{"formula": "Eu2AlH7", "sg": "C2/c", "xc": "DFT-r2SCAN", "volume per atom [Å^3/atom]": 11.1}
{"formula": "ScCu4Ga2", "sg": "R-3m", "xc": "DFT-r2SCAN", "ρ_calc [g/cm^3]": 7.23}
{"formula": "Tl3P11", "sg": "Cm", "xc": "HSEsol", "formation energy from the elements [eV atom⁻¹]": 0.05}
{"formula": "Ba2OsOF6", "sg": "Cc", "xc": "DFT-r2SCAN", "electron effective mass m* [m₀]": 0.50}
{"formula": "CaBiO2I", "sg": "I4mm", "case": "(100) surface, 8.0 Å film", "xc": "DFT-PBEsol", "surface electron affinity (EA) [eV]": 3.03}
{"formula": "triclinic bikitaite (LiAlSi2O6·H2O)", "xc": "DFT-HSE06", "theoretical Eg [eV]": 6.84}
{"formula": "SrV2SbO8", "sg": "C2/m", "xc": "r²SCAN+U", "n(O 2p) per atom summed over filled states": 4.9, "occupied O 2p band center relative to the Fermi level [eV]": -5.17}
{"formula": "Nb5Si3B", "sg": "P63/mcm", "xc": "DFT-r2SCAN", "ħω_p,a [eV]": 3.4, "plasma frequency ωp along c [eV]": 3.8}
{"formula": "CsIn3O5", "sg": "Pnma", "xc": "DFT-r2SCAN", "energy above the hull (EAH) [meV atom⁻¹]": 0.0, "cohesive energy of the solid [eV atom⁻¹]": 4.25, "ρ_calc [g/cm^3]": 6.56}
{"formula": "BiSb3Te6", "sg": "R-3m", "case": "antimony vacancy defect", "xc": "r²SCAN+rVV10 with HSE06 band edges", "trap level Et − Ev (0/−) [eV]": 0.00, "trap depth Ec − Et (0/−) [eV]": 0.52, "trap level Et − Ev (−/2−) [eV]": 0.00, "trap depth Ec − Et (−/2−) [eV]": 0.52, "trap level Et − Ev (2−/3−) [eV]": 0.01, "trap depth Ec − Et (2−/3−) [eV]": 0.51}
{"formula": "RbGaH", "sg": "R-3m", "xc": "MACE-MPA-0 (machine-learned potential)", "remark": "doubtful: it relaxed to a cell whose proportions differ from the given one's by over 8%", "G_Hill [GPa]": 8.78, "Hill Young's modulus EH [GPa]": 22.00, "C11 [GPa]": 45.72, "C12 [GPa]": 13.28, "C13 [GPa]": 14.52, "C33 [GPa]": 10.44}
{"formula": "Hg8In", "sg": "I4/mmm", "case": "(3 1 0) slab", "xc": "r²SCAN+rVV10", "remark": "perhaps lowered by a distortion", "surface energy γ [J/m^2]": 0.49}
{"formula": "orthorhombic AlInN2(100) [wurtzite (11-20)]/tetragonal MgSiAs2(100)", "xc": "r²SCAN+rVV10 with HSE06 band edges", "valence band offset ΔEv (positive if lower in MgSiAs2) [eV]": -0.552, "conduction band offset ΔEc (positive if lower in MgSiAs2) [eV]": 0.206}
{"formula": "Ca2TiSnSi2O10", "sg": "P-1", "case": "hydrogen at an interstitial site", "xc": "r²SCAN with HSE06 band edges", "remark": "further charges may be stable", "zero-phonon line energy E_ZPL for capture of a hole by the defect with charge 0 [eV]": 3.71, "relaxation energy E_rel (hole capture, initial charge 0) [eV]": 1.04, "mean phonon energy of the q → q + 1 hole-capture transition with q = 0 [meV]": 83, "HR factor S, lower limit (h⁺ capture, charge state 0)": 12.6, "classical hole capture barrier (q = 0) [eV]": 1.72, "PL peak position for radiative hole capture by the 0 charge state [eV]": 2.67}
{"formula": "CdMgSeTe", "sg": "R3m", "xc": "DFT (LDA)", "K0 [GPa]": 50}
{"formula": "GeSi7", "sg": "P-43m", "xc": "AMSET without the carriers' screening of phonons (r²SCAN's bands fitted to HSE06's, with spin-orbit coupling)", "thermoelectric power from AMSET for 10¹⁹ holes/cm³ at 600 K [μV/K]": 425, "intrinsic hole–polar-phonon scattering rate at 600 K [per ps]": 0, "polar optical phonon (POP) fraction of intrinsic hole scattering at 600 K [%]": 0.00, "AMSET electrical conductivity at 600 K for a hole concentration of 10¹⁹ cm⁻³ [S/cm]": 326}
{"formula": "CdZnTe2", "sg": "P-4m2", "case": "Te on Cd's site", "xc": "r²SCAN+rVV10 with HSE06 band edges", "trap level Et − Ev (2+/+) [eV]": 0.13, "trap depth Ec − Et (2+/+) [eV]": 1.69, "trap level Et − Ev (+/0) [eV]": 0.46, "trap depth Ec − Et (+/0) [eV]": 1.36, "trap level Et − Ev (0/−) [eV]": 1.36, "trap depth Ec − Et (0/−) [eV]": 0.46}
{"formula": "InNbO3", "sg": "R-3", "xc": "DFT-r2SCAN", "energy spacing of the two uppermost valence bands [eV]": 2.90}
{"formula": "Ca4PdGa", "sg": "C2/c", "xc": "DFT-r2SCAN", "shortest Ca–Pd distance [angstrom]": 2.97, "shortest Ca–Ga distance [angstrom]": 3.10}
{"formula": "Ni2TiGe", "sg": "Fm-3m", "case": "(1 1 0) slab, slab: large", "xc": "the study of adsorption in BEEF-vdW (on RPBE's structures)", "Bayesian error estimate σ for the adsorption energy of hydrogen (BEEF-vdW) [eV]": 0.05, "Bayesian error estimate σ for the adsorption energy of nitrogen (BEEF-vdW) [eV]": 0.32, "BEEF-vdW ensemble uncertainty in the adsorption energy difference between H and N [eV]": 0.29}
{"formula": "Ti2MnIr2AgGa2", "sg": "P-4m2", "xc": "DFT-r2SCAN", "worst-axis resistivity scaling figure of merit ρ0 × λ [×10⁻¹⁶ Ω m²]": 44.0}
{"formula": "Hf5NiRu4", "sg": "P4/mmm", "xc": "DFT-r2SCAN", "average Bader charge of Hf [e]": 1.54, "average Bader charge of Ni [e]": -1.31, "average Bader charge of Ru [e]": -1.60}
{"formula": "RhGe4P4", "sg": "P1", "xc": "DFT-r2SCAN", "interband contribution to ε2 at 0.5 eV": 22, "interband contribution to ε2 at 0.75 eV": 15, "interband contribution to ε2 at 1 eV": 11, "interband contribution to ε2 at 1.25 eV": 6.2, "interband contribution to ε2 at 1.5 eV": 4.3, "interband contribution to ε2 at 2 eV": 4.4}
{"formula": "MgAl2Si6O16", "sg": "P1", "xc": "DFT-r2SCAN", "maximum longitudinal piezoelectric coefficient e33* [C m⁻²]": 0.18, "piezoelectric coefficient d33 maximized over crystal orientation [pC/N]": 2.6, "absolute hydrostatic piezoelectric constant dh [pC/N]": 3.0, "maximum longitudinal piezoelectric voltage coefficient g33* [mV m/N]": 65.0, "highest thickness coupling coefficient k_t² [%]": 0.9, "highest thickness-shear piezoelectric coupling K² [%]": 1.0}
{"formula": "Y3AgN", "sg": "Imma", "xc": "DFT-r2SCAN", "free-carrier plasma energy without interband screening [eV]": 2.49, "smallest eigenvalue of the unscreened plasma frequency tensor [eV]": 2.24, "lowest volume plasmon energy Ep [eV]": 11.95, "solar absorptance αs (opaque) [%]": 57, "T_vis of a 10 nm film [%]": 40, "width of the hyperbolic frequency range [eV]": 0.00}
{"formula": "Zr3PdNi3Bi4", "sg": "Pm", "xc": "SOGGA", "formation energy from the elements [eV atom⁻¹]": -0.37}
{"formula": "BiAuS2", "sg": "R-3m", "xc": "r²SCAN shifted to the HSE06 gap + spin-orbit coupling", "refractive index at 589 nm (E ⊥ c)": 3.95, "refractive index along the c axis at 589 nm": 4.27}
{"formula": "Ru2GaAs", "sg": "P4/mmm", "xc": "DFT-HSE06", "theoretical Eg [eV]": 0.00}
{"formula": "K2PbHgBr6", "sg": "R3", "xc": "r²SCAN+rVV10", "energy above the hull (EAH) [meV atom⁻¹]": 51, "cohesive energy of the solid [eV atom⁻¹]": 2.70, "ρ_calc [g/cm^3]": 4.62, "formation enthalpy with spin-orbit coupling [eV atom⁻¹]": -1.208}
{"formula": "ErZn2", "sg": "Imma", "case": "(011) surface, ending in ErZn over Zn", "xc": "DFT-r2SCAN", "azimuthally averaged tensile surface stress [N/m]": 0.8}
{"formula": "CdZnS2", "sg": "Pna21", "case": "sulfur vacancy defect, Wyckoff site 4a, x = 0.1, y = 0.14, z = 0.61", "xc": "r²SCAN with HSE06 band edges", "remark": "further charges may be stable", "trap level Et − Ev (2+/0) [eV]": 1.39, "trap depth Ec − Et (2+/0) [eV]": 1.30}
{"formula": "Ba2TiTaO6", "sg": "Immm", "xc": "r²SCAN+U", "magnetic moment per atom [μB per atom]": 0.00}